Calculated properties

V₃Fe [Pm3̄n, #223] by r2SCAN -> principal plasma energy ratio ħω_p,mid/ħω_p,max 1, total solar absorptance of a smooth, flat surface 32 %, luminous transmittance in daylight (10 nm film) 13 %, LSPR quality factor −ε′/ε″ (λ = 633 nm) 0.297, reflectance R at λ = 633 nm 68 %, reflectivity difference ΔR between polarisations at λ = 633 nm 0 points